Task: estimate the PET-MAD-S 1.6 (machine-learned potential) result for Cd1 Mg3 Te4 [P-43m, no. 215].
Answer: unit cell volume 272.4 Å³, number of formula units Z 1 and volume per atom 34.06 Å³